Computed values

## ZnBe₂Te₃ in Cc, #9
G0W0@r2SCAN results
computed G₀W₀ quasiparticle band gap: 3.20 eV

## In₅O₅(OH)Cl₄ in P2₁/m, #11
G0W0@r2SCAN results
computed G₀W₀ quasiparticle band gap: 4.28 eV